{"compound": "ordered Sn3Sb0.5As1.5", "space_group": "R-3m", "method": "r2SCAN+D3(BJ)", "unit cell volume (hexagonal axes) [Å³]": 939.5, "number of atoms in the cell": 30}
{"compound": "LuSc2", "space_group": "Cmcm", "method": "r2SCAN+rVV10", "unit cell volume (12 atoms) [Å³]": 313.0}
{"compound": "NaFe2O4 (sodium iron oxide)", "space_group": "Cm", "method": "r²SCAN", "unit cell volume (Z = 4) [Å³]": 315.6, "volume per atom [Å³]": 11.27}
{"compound": "RhAgCu5Al", "space_group": "Pmm2", "method": "PET-OMAD-S (machine-learned potential)", "unit cell volume (Z = 1) [Å³]": 100.9}
{"compound": "silver zinc tin sulfide", "space_group": "I-42m", "method": "SevenNet-0 (machine-learned potential)", "unit cell volume (Z = 2) [Å³]": 378.6, "volume per atom [Å³]": 23.67}
{"compound": "Cr4Fe2PtNi3 intermetallic", "space_group": "P4mm", "method": "MACE-MPA-0 (machine-learned potential)", "unit cell volume [Å³]": 120.6, "number of atoms in the cell": 10}
{"compound": "InMgBr2Cl", "space_group": "P4/mmm", "method": "PBEsol", "unit cell volume (Z = 1) [Å³]": 134.7}
{"compound": "RhNb4S8", "space_group": "P63/mmc", "method": "r²SCAN", "unit cell volume [Å³]": 464.4, "number of atoms in the cell": 26}
{"compound": "LiLaSrSSe2", "space_group": "Cmcm", "method": "r²SCAN", "unit cell volume (24 atoms) [Å³]": 626.9}
{"compound": "Mo2S2SeTe", "space_group": "P3m1", "method": "PET-MAD-S 1.6+D3(BJ) (machine-learned potential)", "unit cell volume (6 atoms) [Å³]": 120.6, "volume per atom [Å³]": 20.10}
{"compound": "BaAuAgSnGe", "space_group": "C2", "method": "MS-PBEl", "unit cell volume [Å³]": 246.4, "number of formula units Z": 2}
{"compound": "K2Rh3S4 (potassium rhodium sulfide)", "space_group": "Fmmm", "method": "r²SCAN", "unit cell volume (36 atoms) [Å³]": 810.7}
{"compound": "NbZrSe2Te2", "space_group": "C2/m", "method": "rVV10", "unit cell volume (Z = 2) [Å³]": 321.9}
{"compound": "InAlTe2", "space_group": "R-3m", "method": "r²SCAN", "unit cell volume (hexagonal axes, 12 atoms) [Å³]": 344.4}
{"compound": "W2LiN4H3", "space_group": "R3m", "method": "vdW-DF3-opt2", "unit cell volume (hexagonal axes, 30 atoms) [Å³]": 250.2, "volume per atom [Å³]": 8.340}
{"compound": "sulvanite Cu3VS4", "space_group": "P-43m", "method": "revPBE", "unit cell volume (Z = 1) [Å³]": 166.6}
{"compound": "YMoAlC (yttrium molybdenum aluminum carbide)", "space_group": "P2/c", "method": "r²SCAN", "unit cell volume (16 atoms) [Å³]": 262.7}
{"compound": "Ba2TiSnO6", "space_group": "Fm-3m", "method": "PBEsol", "unit cell volume [Å³]": 529.3, "number of formula units Z": 4}
{"compound": "ordered SnS1.5Se0.5", "space_group": "P3m1", "method": "SevenNet-0+D3(BJ) (machine-learned potential)", "unit cell volume [Å³]": 136.1, "number of atoms in the cell": 6}
{"compound": "Ta2V3Mn", "space_group": "P63/mmc", "method": "r²SCAN", "unit cell volume [Å³]": 173.3, "number of formula units Z": 2, "volume per atom [Å³]": 14.44}
{"compound": "C15 Ir2Sc", "method": "LAK", "unit cell volume (24 atoms) [Å³]": 406.6, "volume per atom [Å³]": 16.94}
{"compound": "Y2CaSbN", "space_group": "P4/mmm", "method": "PET-MAD-S 1.6 (machine-learned potential)", "unit cell volume (5 atoms) [Å³]": 111.6}
{"compound": "barium tungstate", "space_group": "P2_1/m", "method": "PBEsol", "unit cell volume [Å³]": 173.8, "number of formula units Z": 2}
{"compound": "Ba7SrPt3 intermetallic", "space_group": "Cm", "method": "r2SCAN+rVV10", "unit cell volume [Å³]": 1046, "number of atoms in the cell": 22, "volume per atom [Å³]": 47.56}